DFT results

compound  symmetry  theory  remark  volume per atom [Å^3/atom]
Sr$_{2}$ZrMnO$_{6}$ (strontium zirconium manganese oxide)  Fm-3m, cubic  r²SCAN  not the ground state  12